formula; space group; functional; result
LiSrNiF6; P-31c; r2SCAN+U; "Neel temperature 1.3 K; mean-field transition temperature T_MF 1.5 K; Curie–Weiss θ -0.50 K; bandwidth of spin-wave excitations 0.29 meV; maximum spin-wave velocity 0.13 km/s"
cobalt(II) hexafluoroantimonate (CoSb2F12); P-1, no. 2; r2SCAN+U+rVV10; "Neel temperature 1.2 K; mean-field transition temperature T_MF 2.7 K; Curie–Weiss θ -3.6 K; bandwidth of spin-wave excitations 0.54 meV; maximum spin-wave velocity 0.39 km/s; smallest spin wave velocity 0.03 km/s"